First-principles data

| Formula | Symmetry | Functional | Remark | Result |
|---|---|---|---|---|
| ZnIn2SnN4 | Pmm2, orthorhombic | GAM | - | unit cell volume 124.5 Å³; number of atoms in the cell 8; volume per atom 15.56 Å³ |
| Mg3CaO4 | Pmmm, orthorhombic | HSE06 | - | unit cell volume (8 atoms) 84.04 Å³ |
| Pd4Ge | Cmmm, orthorhombic | r2SCAN | - | unit cell volume (10 atoms) 158.0 Å³ |
| Na2SrGeCl6 | R3 | r2SCAN | - | unit cell volume (hexagonal axes) 809.4 Å³; number of atoms in the cell 30 |
| elemental rubidium | Im-3m, cubic | LDA | - | unit cell volume 154.9 Å³; number of atoms in the cell 2; volume per atom 77.43 Å³ |
| Y3NbO7 | Cmcm, orthorhombic | PBEsol | - | unit cell volume (44 atoms) 563.4 Å³ |
| Li2NaAs | Fm-3m, cubic | PET-OMAD-S+D3(BJ) (machine-learned potential) | - | unit cell volume 239.3 Å³; number of atoms in the cell 16 |
| Zr2Te4SeS | Pm | rVV10 | - | unit cell volume 219.6 Å³; number of formula units Z 1 |
| NiPd2Tl | P4/mmm, tetragonal | MACE-MPA-0 (machine-learned potential) | - | unit cell volume 64.54 Å³; number of formula units Z 1 |
| Sc2AsSb | C2/m, monoclinic | MACE-MPA-0 (machine-learned potential) | - | unit cell volume 184.0 Å³; number of formula units Z 2 |
| CsCl-type TaW | - | TM | - | unit cell volume 33.46 Å³; number of formula units Z 1; volume per atom 16.73 Å³ |
| Na3BN2 | I4/mmm, tetragonal | HSE06 | - | unit cell volume 169.6 Å³; number of atoms in the cell 12 |
| InAlN2 | Cm | PET-OMAD-S+D3(BJ) (machine-learned potential) | - | unit cell volume 302.2 Å³; number of formula units Z 6 |
| CaLaIrGa | Amm2, orthorhombic | BLYP | - | unit cell volume 209.5 Å³; number of atoms in the cell 8; volume per atom 26.18 Å³ |
| BaZnV2O7 | P21/c | r2SCAN+U | - | unit cell volume (44 atoms) 626.1 Å³; volume per atom 14.23 Å³ |
| copper zinc tin selenide | I-42m, tetragonal | r2SCAN | - | unit cell volume (Z = 2) 369.4 Å³ |
| LiCr2(PO4)3 | Cc, monoclinic | HSE06 | - | unit cell volume 830.2 Å³; number of formula units Z 4 |
| LuHSe | P-6m2, hexagonal | r2SCAN | - | unit cell volume 46.41 Å³; number of atoms in the cell 3 |
| Li2Ga3 | R-3m, rhombohedral | r2SCAN | - | unit cell volume (hexagonal axes) 240.6 Å³; number of formula units Z 3 |
| Ti3Mn2Pd | P4/mmm | PBEsol | - | unit cell volume 80.91 Å³; number of formula units Z 1 |
| Zn6SnO8 | Fm-3m, cubic | PBE+U | - | unit cell volume (60 atoms) 667.4 Å³; volume per atom 11.12 Å³ |
| Ca2RuIn | R3m, rhombohedral | r2SCAN | - | unit cell volume (hexagonal axes) 6391 Å³; number of atoms in the cell 240; volume per atom 26.63 Å³ |
| SrSnZnSb2 | Cmc21, orthorhombic | r2SCAN | doubtful: it relaxed to a cell whose proportions differ from the given one's by over 8% | unit cell volume (20 atoms) 597.7 Å³; volume per atom 29.89 Å³ |
| ScIrCoSn | F-43m, cubic | PBEsol | - | unit cell volume 249.2 Å³; number of formula units Z 4; volume per atom 15.58 Å³ |